Computed values

tetragonal Ga₃Ir₂Ni [P4/mmm] | r²SCAN | states at Fermi level with spin-orbit coupling: 0.33 per eV per atom